DFT results

We ran r²SCAN on Cd2Co3O5 (I-4m2) (remark: another spin order may be lower) and found that its magnetic moment per formula unit is 9.01 μB.

We ran r²SCAN on Ti3CrAl2 (Cmmm) and found that its magnetic moment per formula unit is 0.00 μB.

When ScCuMn3O8 (P63mc) is calculated with PBE+U (remark: another spin order may be lower), the magnetic moment per formula unit is 9.00 μB.

We ran r²SCAN on Bi12In3TiO28 (P1) (remark: the magnetic order is undecided) and found that its magnetic moment per formula unit is 0.00 μB.

We ran r²SCAN on CrMn2CuN (P-4m2) and found that its magnetic moment per formula unit is 0.00 μB.

When MnIrCoSn (F-43m) is calculated with DFT-LDA, the magnetic moment per formula unit is 4.99 μB.

We ran r2SCAN+rVV10 on CdAlSbSe (R3m) and found that its magnetic moment per formula unit is 0.00 μB.

We ran r²SCAN on CeY5TaN8 (Immm) and found that its magnetic moment per formula unit is 0.00 μB.

We ran r2SCAN+U on NaFeAs2O7 (P-1) and found that its magnetic moment per formula unit is 0.00 μB.

We ran r²SCAN on MgTi4Mn2 (I4/mmm) and found that its magnetic moment per formula unit is 0.00 μB.

When NiGa5 (I4/mcm) is calculated with r²SCAN, the magnetic moment per formula unit is 0.00 μB.

We ran HSE on Sc5Co4Pb (P4/mmm) (remark: doubtful: it relaxed to a cell whose proportions differ from the given one's by over 8%; another spin order may be lower) and found that its magnetic moment per formula unit is 2.05 μB.

We ran GGA-PBE on KNpO3 (Pm-3m) and found that its magnetic moment per formula unit is 2.0 μB.

When NaHSe (sodium hydrogen selenide) (R-3m) is calculated with r2SCAN+rVV10, the magnetic moment per formula unit is 0.00 μB.

When Mg4MnS5 (I-4) is calculated with r2SCAN+rVV10, the magnetic moment per formula unit is 0.00 μB.

When Nb2Mn3Al (P63/mmc) is calculated with r²SCAN (remark: other calculations of this phase find no net moment), the magnetic moment per formula unit is 4.73 μB.

We ran r2SCAN+rVV10 on Cs4Zr3Br12 (R-3m) and found that its magnetic moment per formula unit is 0.00 μB.

When Li4Mn3Ti5O16 (Cm) is calculated with r2SCAN+U (remark: the magnetic order is undecided), the magnetic moment per formula unit is 5.00 μB.

When MnRhTe (F-43m) is calculated with r²SCAN, the magnetic moment per formula unit is 4.10 μB.

When Zr2TaSi2 (P4/mbm) is calculated with r²SCAN, the magnetic moment per formula unit is 0.00 μB.

When Y2Re3Si5 (P4/mnc) is calculated with r²SCAN, the magnetic moment per formula unit is 0.00 μB.

We ran r²SCAN on RbMnBeAs2 (I-4m2) and found that its magnetic moment per formula unit is 4.0 μB.

We ran r2SCANh on Mg8Cd15GeS24 (P1) and found that its magnetic moment per formula unit is 0.00 μB.

When RbPd4Sb12 (Im-3) is calculated with r²SCAN, the magnetic moment per formula unit is 0.00 μB.

We ran r²SCAN on Zn2SiO4 (I-4) and found that its magnetic moment per formula unit is 0.00 μB.

We ran r²SCAN on D024 HfPt3 and found that its magnetic moment per formula unit is 0.00 μB.

We ran r²SCAN on VCrAs2 (Pmc21) and found that its magnetic moment per formula unit is 0.00 μB.

We ran r²SCAN on Hf4ZrN6 (Cmcm) and found that its magnetic moment per formula unit is 0.00 μB.

We ran r2SCAN+rVV10 on PAt3O4 (P-1) and found that its magnetic moment per formula unit is 0.00 μB.

When Ba3BiMnF5 (R-3m) is calculated with r²SCAN, the magnetic moment per formula unit is 0.00 μB.

We ran r2SCAN+rVV10 on MgBeSe2 (I-42d) and found that its magnetic moment per formula unit is 0.00 μB.

When Nb2Co3Ge (P63/mmc) is calculated with r²SCAN, the magnetic moment per formula unit is 6.39 μB.